## KAgMnF4 in P4/mmm
PBE+U results
conventional cell volume: 229.3 Å³
number of formula units Z: 2

## WSSe in Imm2
MACE-MPA-0+D3(BJ) (machine-learned potential) results
conventional cell volume: 463.8 Å³
number of formula units Z: 8
volume per atom: 19.33 Å³

## ZrCoNiZn in F-43m
r2SCAN+rVV10 results
unit cell volume (16 atoms): 215.8 Å³
volume per atom: 13.49 Å³

## KLiPO3F·H2O in P2_1/c
r2SCAN results
volume of the conventional unit cell: 469.6 Å³
number of atoms in the cell: 40

## CsBi2 in P6_3/mmc
PBE results
unit cell volume (12 atoms): 483.8 Å³
volume per atom: 40.32 Å³

## Ti2FeRh in P4/mmm
r2SCAN results
volume of the conventional unit cell: 56.60 Å³
number of formula units Z: 1

## LiLa2NbO6 in P21/c
SevenNet-l3i5+D3(BJ) (machine-learned potential) results
unit cell volume: 259.4 Å³
number of formula units Z: 2

## ordered InP0.5As0.25Sb0.25 in I-4
r2SCAN results
cell volume V: 457.2 Å³
number of atoms in the cell: 16
volume per atom: 28.57 Å³

## YScZrPbB3N in P-6m2
PBEsol results
volume of the conventional unit cell (16 atoms): 220.6 Å³

## RhPTe in P2_13
r2SCAN results
unit-cell volume: 223.1 Å³
number of atoms in the cell: 12

## MoPt4 in I4/m
LDA results
volume of the conventional unit cell: 147.7 Å³
number of formula units Z: 2
volume per atom: 14.77 Å³

## ordered Sn0.5Ge0.5O2 in P2_12_12
PBEsol results
volume of the unit cell: 126.6 Å³
number of atoms in the cell: 12

## cinnabar-type HgTe
optB86b-vdW results
unit cell volume (6 atoms): 186.2 Å³

## MnPd5Sb in P4/mmm
PBEsol results
volume of the conventional unit cell: 113.3 Å³
number of atoms in the cell: 7
volume per atom: 16.18 Å³

## OsSi2 in C2/m
r2SCAN results
volume of the conventional unit cell: 169.7 Å³
number of formula units Z: 4

## Mg4IrAuIn2 in P-6m2
MACE-MPA-0 (machine-learned potential) results
unit cell volume: 163.9 Å³
number of atoms in the cell: 8

## Cs4NaGaO4 in I222
r2SCAN results
cell volume (Z = 2): 455.8 Å³
volume per atom: 22.79 Å³

## Sn7Ge6Pb2Si in Pm
SevenNet-l3i5 (machine-learned potential) results
volume of the unit cell: 493.5 Å³
number of formula units Z: 1
volume per atom: 30.85 Å³

## Sc2O3 in R-3c
PBE results
volume of the unit cell (hexagonal axes, Z = 6): 357.4 Å³

## RbZn4P2As in P4/mmm
MS1 results
volume of the unit cell (Z = 1): 171.6 Å³

## NbTiN2 in P-6m2
PET-OMAD-S (machine-learned potential) results
volume of the unit cell (Z = 1): 39.47 Å³

## La3Te4 in I-43d
r2SCAN+rVV10 results
unit cell volume: 900.8 Å³
number of atoms in the cell: 28

## Ag2CaSiO4 in I-42m
r2SCAN results
conventional cell volume (Z = 2): 215.6 Å³
volume per atom: 13.47 Å³

## AgCu6 in Immm
EAM (force field) results
cell volume V: 180.9 Å³
number of formula units Z: 2
volume per atom: 12.92 Å³